crystal & symmetry & theory & remark & magnetic moment [μB/atom] \\
\hline
Rb$_{2}$PtH$_{3}$At$_{3}$ & #157 & r2SCAN+rVV10 & - & 0.00 \\
intermetallic Y$_{2}$Au$_{5}$In$_{3}$ & #166 & r²SCAN & - & 0.00 \\
alumotantite (AlTaO$_{4}$) & - & HSE06 & - & 0.00 \\
EuCo$_{2}$GeSi & #107 & r²SCAN & the magnetic order is undecided & 0.00 \\
barium yttrium silver telluride (BaYAgTe$_{3}$) & #63 & r2SCAN+rVV10 & - & 0.00 \\
silver iridium sulfide (AgIr$_{2}$S$_{4}$) & #227 & PBEsol & - & 0.00 \\
Lu2NbO5(OH) & P-1 & r²SCAN & - & 0.00 \\
Ag2MgSnS4 & P-42m & r²SCAN & - & 0.00 \\